In experiments on AgAuTe4 (P2/c), the density is 8.1 g/cm³.
Task: estimate the r²SCAN result for AgAuTe4 (P2/c).
Answer: D_calc 7.66 g/cm^3, energy above the convex hull of competing phases -26 meV atom⁻¹ and E_coh 2.65 eV/atom